Computed values

Task: estimate the r2SCAN meta-GGA result for Y2CaSi2S8 (Cc).
Answer: rms displacement along one axis at 0 K (Ca) 0.060 Å, rms displacement along one axis at 0 K (Y) 0.044 Å, rms displacement along one axis at 0 K (Si) 0.050 Å and rms displacement along one axis at 0 K (S) 0.056 Å

Task: estimate the r2SCAN meta-GGA result for CuSbF7 (Imma).
Answer: rms displacement along one axis at 0 K (Cu) 0.045 Å, rms displacement along one axis at 0 K (Sb) 0.042 Å and rms displacement along one axis at 0 K (F) 0.075 Å

Task: estimate the r2SCAN meta-GGA result for kappa-Ga2O3 (Pna21).
Answer: rms displacement along one axis at 0 K (Ga) 0.036 Å and rms displacement along one axis at 0 K (O) 0.053 Å

Task: estimate the r2SCAN meta-GGA result for HfIn2O5 (Pnma).
Answer: rms displacement along one axis at 0 K (In) 0.035 Å, rms displacement along one axis at 0 K (Hf) 0.028 Å and rms displacement along one axis at 0 K (O) 0.058 Å

Task: estimate the r2SCAN+rVV10 result for Bi2MgCaBa (Cmc21).
Answer: rms displacement along one axis at 0 K (Ba) 0.043 Å, rms displacement along one axis at 0 K (Ca) 0.055 Å, rms displacement along one axis at 0 K (Mg) 0.062 Å and rms displacement along one axis at 0 K (Bi) 0.037 Å

Task: estimate the r2SCAN meta-GGA result for Ca3GeN3 (R-3).
Answer: rms displacement along one axis at 0 K (Ca) 0.047 Å, rms displacement along one axis at 0 K (Ge) 0.035 Å and rms displacement along one axis at 0 K (N) 0.059 Å

Task: estimate the r2SCAN meta-GGA result for CdAg2SiSe2S2 (Fmm2).
Answer: rms displacement along one axis at 0 K (Ag) 0.058 Å, rms displacement along one axis at 0 K (Cd) 0.049 Å, rms displacement along one axis at 0 K (Si) 0.049 Å, rms displacement along one axis at 0 K (Se) 0.047 Å and rms displacement along one axis at 0 K (S) 0.054 Å

Q: What does r2SCAN meta-GGA give for InBi2YO6 (P21/c)?
A: The rms displacement along one axis at 0 K (Y) is 0.036 Å, the rms displacement along one axis at 0 K (Bi) is 0.032 Å, the rms displacement along one axis at 0 K (In) is 0.033 Å and the rms displacement along one axis at 0 K (O) is 0.061 Å.

Q: What does r2SCAN meta-GGA give for InSeO3F (P-1)?
A: The rms displacement along one axis at 0 K (In) is 0.035 Å, the rms displacement along one axis at 0 K (Se) is 0.040 Å, the rms displacement along one axis at 0 K (O) is 0.064 Å and the rms displacement along one axis at 0 K (F) is 0.070 Å.

Task: estimate the r2SCAN meta-GGA result for InPt2Zr2Sb (I-42d).
Answer: rms displacement along one axis at 0 K (Zr) 0.034 Å, rms displacement along one axis at 0 K (Pt) 0.029 Å, rms displacement along one axis at 0 K (In) 0.034 Å and rms displacement along one axis at 0 K (Sb) 0.033 Å

Task: estimate the r2SCAN meta-GGA result for Ca2SnO4 (Imma).
Answer: rms displacement along one axis at 0 K (Ca) 0.046 Å, rms displacement along one axis at 0 K (Sn) 0.031 Å and rms displacement along one axis at 0 K (O) 0.055 Å

Q: What does r2SCAN+U give for suzukiite (VBaSi2O7)?
A: The rms displacement along one axis at 0 K (Ba) is 0.036 Å, the rms displacement along one axis at 0 K (V) is 0.038 Å, the rms displacement along one axis at 0 K (Si) is 0.040 Å and the rms displacement along one axis at 0 K (O) is 0.059 Å.

Q: What does r2SCAN+U give for NiIrSbO6 (P42nm)?
A: The rms displacement along one axis at 0 K (Ni) is 0.036 Å, the rms displacement along one axis at 0 K (Ir) is 0.024 Å, the rms displacement along one axis at 0 K (Sb) is 0.028 Å and the rms displacement along one axis at 0 K (O) is 0.052 Å.

Q: What does r2SCAN+rVV10 give for AgYTeSe (Cmm2)?
A: The rms displacement along one axis at 0 K (Ag) is 0.054 Å, the rms displacement along one axis at 0 K (Y) is 0.043 Å, the rms displacement along one axis at 0 K (Te) is 0.040 Å and the rms displacement along one axis at 0 K (Se) is 0.045 Å.

Task: estimate the r2SCAN meta-GGA result for NiHfSi (Pnma).
Answer: rms displacement along one axis at 0 K (Hf) 0.028 Å, rms displacement along one axis at 0 K (Ni) 0.040 Å and rms displacement along one axis at 0 K (Si) 0.044 Å

Task: estimate the r2SCAN meta-GGA result for La3Pd4Ge4 (Immm).
Answer: rms displacement along one axis at 0 K (La) 0.038 Å, rms displacement along one axis at 0 K (Pd) 0.042 Å and rms displacement along one axis at 0 K (Ge) 0.044 Å